Calculated properties

boron carbide (Cm) / derived from r2SCAN and from AFQMC on cohesion (with the RPA's size correction) / E_coh/V (AFQMC): 0.891 eV/Å³